With r2SCAN meta-GGA, we obtain for ScVRu2 in P4/mmm a volume of the conventional unit cell (Z = 1) of 59.04 Å³.

Calculations on cubic BaSrBiSbO6 in F-43m, #216 with r2SCAN meta-GGA yield a volume of the conventional unit cell (40 atoms) of 619.6 Å³.

With r2SCAN meta-GGA, we obtain for BaGeO2 in Cmcm a cell volume (Z = 4) of 320.5 Å³.

With r2SCAN meta-GGA, we obtain for orthorhombic CaAgAs in Pnma, #62 a unit cell volume of 257.6 Å³ and a number of formula units Z of 4.

With DFT (PBE), we obtain for tetragonal MgGeZn2O4 in P-42m, #111 a unit cell volume (8 atoms) of 106.1 Å³.

With DFT (PBEsol), we obtain for monoclinic Ti3V2N4 in C2/m, #12 a cell volume V of 176.4 Å³ and a number of atoms in the cell of 18.

With rev-vdW-DF2, we obtain for monoclinic Zr3SSe3Te2 in Cm, #8 a unit cell volume (Z = 2) of 478.1 Å³ and a volume per atom of 26.56 Å³.

With DFT (PBEsol), we obtain for Hf2N2O in Cc a unit cell volume (20 atoms) of 246.0 Å³.

Calculations on tetragonal Mo2Ru5Co in P4/mmm, #123 with DFT (PBEsol) yield a unit cell volume (Z = 1) of 107.1 Å³ and a volume per atom of 13.39 Å³.

Calculations on triclinic Rb2CrSi3O9 in P1, #1 with PBE+U yield a cell volume of 458.7 Å³ and a number of atoms in the cell of 30.

Calculations on MgNiO2 in P4/mmm with r²SCAN+U yield a cell volume V of 36.72 Å³ and a number of atoms in the cell of 4.

With r2SCAN meta-GGA, we obtain for tetragonal LiRbK2OI2 in I4mm, #107 a unit cell volume of 483.1 Å³ and a number of atoms in the cell of 14.